{"compound": "Fe₂Co₅SiB₂", "space_group": "P4/mbm", "method": "r²SCAN", "Fermi-level DOS projected onto Fe 3d orbitals (per eV per Fe atom)": 0.21, "Fermi-level DOS projected onto Co 3d orbitals (per eV per Co atom)": 0.29, "Fermi-level DOS projected onto Si 3p orbitals (per eV per Si atom)": 0.14, "Fermi-level DOS projected onto B 2p orbitals (per eV per B atom)": 0.17}
{"compound": "V₂InC", "space_group": "R3̄m", "method": "r²SCAN", "Fermi-level DOS projected onto V 3d orbitals (per eV per V atom)": 0.94, "Fermi-level DOS projected onto In 5s orbitals (per eV per In atom)": 0.045, "Fermi-level DOS projected onto In 5p orbitals (per eV per In atom)": 0.14, "Fermi-level DOS projected onto C 2p orbitals (per eV per C atom)": 0.054}
{"compound": "Mn₃Ga₂Al₂", "space_group": "C2/m", "method": "r²SCAN", "Fermi-level DOS projected onto Mn 3d orbitals (per eV per Mn atom)": 0.54, "Fermi-level DOS projected onto Ga 4s orbitals (per eV per Ga atom)": 0.023, "Fermi-level DOS projected onto Ga 4p orbitals (per eV per Ga atom)": 0.18, "Fermi-level DOS projected onto Al 3p orbitals (per eV per Al atom)": 0.19}
{"compound": "Nb₇S₈", "space_group": "P3m1", "method": "r²SCAN", "Fermi-level DOS projected onto Nb 4d orbitals (per eV per Nb atom)": 0.95, "Fermi-level DOS projected onto S 3p orbitals (per eV per S atom)": 0.15}
{"compound": "MnRhPt₂", "space_group": "Cmmm", "method": "r²SCAN", "Fermi-level DOS projected onto Mn 3d orbitals (per eV per Mn atom)": 0.15, "Fermi-level DOS projected onto Rh 4d orbitals (per eV per Rh atom)": 1.13, "Fermi-level DOS projected onto Pt 5d orbitals (per eV per Pt atom)": 0.58}
{"compound": "Y₄Pd₃Zn", "space_group": "Pmm2", "method": "r²SCAN", "Fermi-level DOS projected onto Y 4d orbitals (per eV per Y atom)": 0.80, "Fermi-level DOS projected onto Pd 4d orbitals (per eV per Pd atom)": 0.087, "Fermi-level DOS projected onto Zn 3d orbitals (per eV per Zn atom)": 0.010}
{"compound": "La₃Ir₂PdSn₃", "space_group": "P6̄2m", "method": "r²SCAN", "Fermi-level DOS projected onto La 5d orbitals (per eV per La atom)": 0.42, "Fermi-level DOS projected onto La 4f orbitals (per eV per La atom)": 0.065, "Fermi-level DOS projected onto Ir 5d orbitals (per eV per Ir atom)": 0.41, "Fermi-level DOS projected onto Pd 4d orbitals (per eV per Pd atom)": 0.10, "Fermi-level DOS projected onto Sn 5s orbitals (per eV per Sn atom)": 0.021, "Fermi-level DOS projected onto Sn 5p orbitals (per eV per Sn atom)": 0.30}
{"compound": "Mn4Al11", "space_group": "P-1", "method": "r²SCAN", "Fermi-level DOS projected onto Mn 3d orbitals (per eV per Mn atom)": 0.69, "Fermi-level DOS projected onto Al 3p orbitals (per eV per Al atom)": 0.11}
{"compound": "LaNiAu", "space_group": "P21/c", "method": "r²SCAN", "Fermi-level DOS projected onto La 5d orbitals (per eV per La atom)": 0.72, "Fermi-level DOS projected onto La 4f orbitals (per eV per La atom)": 0.084, "Fermi-level DOS projected onto Ni 3d orbitals (per eV per Ni atom)": 0.46, "Fermi-level DOS projected onto Au 5d orbitals (per eV per Au atom)": 0.060}
{"compound": "Gd₅Ir₂", "space_group": "C2/c", "method": "r²SCAN", "Fermi-level DOS projected onto Gd 5d orbitals (per eV per Gd atom)": 0.74, "Fermi-level DOS projected onto Gd 4f orbitals (per eV per Gd atom)": 0.024, "Fermi-level DOS projected onto Ir 5d orbitals (per eV per Ir atom)": 0.21}
{"compound": "Y₂Pt₉Bi", "space_group": "P4/mmm", "method": "r²SCAN", "Fermi-level DOS projected onto Y 4d orbitals (per eV per Y atom)": 0.12, "Fermi-level DOS projected onto Pt 5d orbitals (per eV per Pt atom)": 0.49, "Fermi-level DOS projected onto Bi 6s orbitals (per eV per Bi atom)": 0.013, "Fermi-level DOS projected onto Bi 6p orbitals (per eV per Bi atom)": 0.17}
{"compound": "PdZn₂In", "space_group": "P6₃/mmc", "method": "r²SCAN", "Fermi-level DOS projected onto Pd 4d orbitals (per eV per Pd atom)": 0.13, "Fermi-level DOS projected onto Zn 3d orbitals (per eV per Zn atom)": 0.006, "Fermi-level DOS projected onto In 5s orbitals (per eV per In atom)": 0.056, "Fermi-level DOS projected onto In 5p orbitals (per eV per In atom)": 0.44}
{"compound": "VPd₃Au₂", "space_group": "C2/m", "method": "r²SCAN", "Fermi-level DOS projected onto V 3d orbitals (per eV per V atom)": 1.25, "Fermi-level DOS projected onto Pd 4d orbitals (per eV per Pd atom)": 0.36, "Fermi-level DOS projected onto Au 5d orbitals (per eV per Au atom)": 0.11}
{"compound": "Lu₂MgGe₂", "space_group": "P4/mbm", "method": "r²SCAN", "Fermi-level DOS projected onto Lu 5d orbitals (per eV per Lu atom)": 0.40, "Fermi-level DOS projected onto Lu 4f orbitals (per eV per Lu atom)": 0.001, "Fermi-level DOS projected onto Ge 4s orbitals (per eV per Ge atom)": 0.004, "Fermi-level DOS projected onto Ge 4p orbitals (per eV per Ge atom)": 0.13}
{"compound": "Ba5Ga2Bi", "space_group": "I4/mcm", "method": "r²SCAN", "Fermi-level DOS projected onto Ba 5d orbitals (per eV per Ba atom)": 0.42, "Fermi-level DOS projected onto Ga 4s orbitals (per eV per Ga atom)": 0.018, "Fermi-level DOS projected onto Ga 4p orbitals (per eV per Ga atom)": 0.50, "Fermi-level DOS projected onto Bi 6s orbitals (per eV per Bi atom)": 0.003, "Fermi-level DOS projected onto Bi 6p orbitals (per eV per Bi atom)": 0.054}
{"compound": "MgAgAs", "space_group": "Pnma", "method": "r²SCAN", "Fermi-level DOS projected onto Ag 4d orbitals (per eV per Ag atom)": 0.002, "Fermi-level DOS projected onto As 4s orbitals (per eV per As atom)": 0.001, "Fermi-level DOS projected onto As 4p orbitals (per eV per As atom)": 0.016}
{"compound": "YbPSe₄", "space_group": "P1̄", "method": "r2SCAN+rVV10", "Fermi-level DOS projected onto Yb 5d orbitals (per eV per Yb atom)": 0.057, "Fermi-level DOS projected onto Yb 4f orbitals (per eV per Yb atom)": 1.96, "Fermi-level DOS projected onto P 3p orbitals (per eV per P atom)": 0.009, "Fermi-level DOS projected onto Se 4p orbitals (per eV per Se atom)": 0.22}
{"compound": "La₂Cu₄Ge₃As", "space_group": "P4mm", "method": "r²SCAN", "Fermi-level DOS projected onto As 4p orbitals (per eV per As atom)": 0.12}
{"compound": "Sc3Rh4As4", "space_group": "Immm", "method": "r²SCAN", "Fermi-level DOS projected onto Sc 3d orbitals (per eV per Sc atom)": 0.46, "Fermi-level DOS projected onto Rh 4d orbitals (per eV per Rh atom)": 0.45, "Fermi-level DOS projected onto As 4s orbitals (per eV per As atom)": 0.006, "Fermi-level DOS projected onto As 4p orbitals (per eV per As atom)": 0.23}
{"compound": "ScTiSb", "space_group": "I4/mmm", "method": "r²SCAN", "Fermi-level DOS projected onto Sc 3d orbitals (per eV per Sc atom)": 0.92, "Fermi-level DOS projected onto Ti 3d orbitals (per eV per Ti atom)": 0.90, "Fermi-level DOS projected onto Sb 5s orbitals (per eV per Sb atom)": 0.003, "Fermi-level DOS projected onto Sb 5p orbitals (per eV per Sb atom)": 0.054}
{"compound": "Y₃Mg₃CuAgAu", "space_group": "P6̄", "method": "r²SCAN", "Fermi-level DOS projected onto Y 4d orbitals (per eV per Y atom)": 1.23, "Fermi-level DOS projected onto Cu 3d orbitals (per eV per Cu atom)": 0.073, "Fermi-level DOS projected onto Ag 4d orbitals (per eV per Ag atom)": 0.048, "Fermi-level DOS projected onto Au 5d orbitals (per eV per Au atom)": 0.063}
{"compound": "BaIn₃Ga", "space_group": "I4mm", "method": "r²SCAN", "Fermi-level DOS projected onto Ba 5d orbitals (per eV per Ba atom)": 0.16, "Fermi-level DOS projected onto In 5s orbitals (per eV per In atom)": 0.043, "Fermi-level DOS projected onto In 5p orbitals (per eV per In atom)": 0.15, "Fermi-level DOS projected onto Ga 4s orbitals (per eV per Ga atom)": 0.016, "Fermi-level DOS projected onto Ga 4p orbitals (per eV per Ga atom)": 0.17}
{"compound": "Ti₄AlC₂Se", "space_group": "P6̄m2", "method": "r²SCAN", "Fermi-level DOS projected onto Ti 3d orbitals (per eV per Ti atom)": 0.40, "Fermi-level DOS projected onto Al 3p orbitals (per eV per Al atom)": 0.099, "Fermi-level DOS projected onto C 2p orbitals (per eV per C atom)": 0.018, "Fermi-level DOS projected onto Se 4p orbitals (per eV per Se atom)": 0.025}
{"compound": "Ba₂PtP₂", "space_group": "C2/m", "method": "r2SCAN+rVV10", "Fermi-level DOS projected onto Ba 5d orbitals (per eV per Ba atom)": 0.24, "Fermi-level DOS projected onto Pt 5d orbitals (per eV per Pt atom)": 0.48, "Fermi-level DOS projected onto P 3p orbitals (per eV per P atom)": 0.44}